Computed values

perovskite LaTiO3 (space group Pnma) by r²SCAN+U => vibrational entropy (50 K) 7.5 J/(mol K), vibrational entropy (100 K) 26.5 J/(mol K), vibrational entropy (200 K) 70.5 J/(mol K), vibrational entropy (298 K) 107.5 J/(mol K), vibrational entropy (600 K) 185.5 J/(mol K), vibrational entropy (1000 K) 247.0 J/(mol K)
calcium yttrium silver selenide CaYAgSe3 (space group P21/m) by r²SCAN+rVV10 => vibrational entropy (50 K) 31.2 J/(mol K), vibrational entropy (100 K) 90.6 J/(mol K), vibrational entropy (200 K) 178.2 J/(mol K), vibrational entropy (298 K) 234.6 J/(mol K), vibrational entropy (600 K) 337.2 J/(mol K), vibrational entropy (1000 K) 413.4 J/(mol K)
CuAu-type InGaP2 by r²SCAN => vibrational entropy (50 K) 12.8 J/(mol K), vibrational entropy (100 K) 37.2 J/(mol K), vibrational entropy (200 K) 81.6 J/(mol K), vibrational entropy (298 K) 115.2 J/(mol K), vibrational entropy (600 K) 180.4 J/(mol K), vibrational entropy (1000 K) 230.4 J/(mol K)
chromium oxide Cr2O5 (space group Pmmn) by r²SCAN+U+rVV10 => vibrational entropy (50 K) 9.1 J/(mol K), vibrational entropy (100 K) 30.8 J/(mol K), vibrational entropy (200 K) 79.1 J/(mol K), vibrational entropy (298 K) 121.8 J/(mol K), vibrational entropy (600 K) 219.8 J/(mol K), vibrational entropy (1000 K) 302.4 J/(mol K)
Na2S2O7 (space group P-1) by r²SCAN => vibrational entropy (50 K) 22 J/(mol K), vibrational entropy (100 K) 69 J/(mol K), vibrational entropy (200 K) 154 J/(mol K), vibrational entropy (298 K) 220 J/(mol K), vibrational entropy (600 K) 368 J/(mol K), vibrational entropy (1000 K) 495 J/(mol K); vs measured: standard entropy 202.1 J/(mol K) (298 K)
Ba2MnS3 (space group Pnma) by r²SCAN+rVV10 => vibrational entropy (50 K) 25.2 J/(mol K), vibrational entropy (100 K) 75.0 J/(mol K), vibrational entropy (200 K) 156.0 J/(mol K), vibrational entropy (298 K) 210.6 J/(mol K), vibrational entropy (600 K) 311.4 J/(mol K), vibrational entropy (1000 K) 387.6 J/(mol K)
cesium niobium selenide Cs3NbSe4 (space group Pnma) by r²SCAN+rVV10 => vibrational entropy (50 K) 98.4 J/(mol K), vibrational entropy (100 K) 196.0 J/(mol K), vibrational entropy (200 K) 316.8 J/(mol K), vibrational entropy (298 K) 392.0 J/(mol K), vibrational entropy (600 K) 528.8 J/(mol K), vibrational entropy (1000 K) 629.6 J/(mol K)
LiAlTe2 (space group I-42d) by r²SCAN+rVV10 => vibrational entropy (50 K) 24.8 J/(mol K), vibrational entropy (100 K) 55.2 J/(mol K), vibrational entropy (200 K) 103.6 J/(mol K), vibrational entropy (298 K) 138.0 J/(mol K), vibrational entropy (600 K) 204.4 J/(mol K), vibrational entropy (1000 K) 254.4 J/(mol K)
bismuth iridium oxide BiIrO4 (space group C2/c) by r²SCAN => vibrational entropy (50 K) 12.6 J/(mol K), vibrational entropy (100 K) 38.4 J/(mol K), vibrational entropy (200 K) 88.8 J/(mol K), vibrational entropy (298 K) 130.8 J/(mol K), vibrational entropy (600 K) 221.4 J/(mol K), vibrational entropy (1000 K) 294.6 J/(mol K)
Cs3ZnBr5 (space group I4/mcm) by r²SCAN+rVV10 => vibrational entropy (50 K) 123.3 J/(mol K), vibrational entropy (100 K) 244.8 J/(mol K), vibrational entropy (200 K) 387.9 J/(mol K), vibrational entropy (298 K) 475.2 J/(mol K), vibrational entropy (600 K) 630.0 J/(mol K), vibrational entropy (1000 K) 744.3 J/(mol K)
calcium gold arsenide CaAuAs (space group P63/mmc) by r²SCAN => vibrational entropy (50 K) 22.2 J/(mol K), vibrational entropy (100 K) 54.3 J/(mol K), vibrational entropy (200 K) 98.7 J/(mol K), vibrational entropy (298 K) 126.9 J/(mol K), vibrational entropy (600 K) 178.5 J/(mol K), vibrational entropy (1000 K) 216.3 J/(mol K)
potassium vanadium arsenide K2VAs2 (space group Ibam) by r²SCAN+rVV10 => vibrational entropy (50 K) 28.0 J/(mol K), vibrational entropy (100 K) 75.5 J/(mol K), vibrational entropy (200 K) 145.5 J/(mol K), vibrational entropy (298 K) 191.5 J/(mol K), vibrational entropy (600 K) 276.5 J/(mol K), vibrational entropy (1000 K) 339.5 J/(mol K)
indium selenide In2Se5 (space group Cc) by r²SCAN+rVV10 => vibrational entropy (50 K) 57.4 J/(mol K), vibrational entropy (100 K) 128.1 J/(mol K), vibrational entropy (200 K) 228.9 J/(mol K), vibrational entropy (298 K) 294.7 J/(mol K), vibrational entropy (600 K) 413.7 J/(mol K), vibrational entropy (1000 K) 502.6 J/(mol K)
MgZnSi2P4 (space group I-4) by r²SCAN => vibrational entropy (50 K) 11.2 J/(mol K), vibrational entropy (100 K) 45.6 J/(mol K), vibrational entropy (200 K) 118.4 J/(mol K), vibrational entropy (298 K) 179.2 J/(mol K), vibrational entropy (600 K) 305.6 J/(mol K), vibrational entropy (1000 K) 404.0 J/(mol K)
fluorite-type NiSi2 by r²SCAN => vibrational entropy (50 K) 2.4 J/(mol K), vibrational entropy (100 K) 12.0 J/(mol K), vibrational entropy (200 K) 39.3 J/(mol K), vibrational entropy (298 K) 62.7 J/(mol K), vibrational entropy (600 K) 110.7 J/(mol K), vibrational entropy (1000 K) 147.9 J/(mol K); vs measured: standard entropy 65.3 J/(mol K) (298 K)
LiBa3SbO6 (space group R-3c) by r²SCAN => vibrational entropy (50 K) 30 J/(mol K), vibrational entropy (100 K) 94 J/(mol K), vibrational entropy (200 K) 207 J/(mol K), vibrational entropy (298 K) 293 J/(mol K), vibrational entropy (600 K) 468 J/(mol K), vibrational entropy (1000 K) 604 J/(mol K)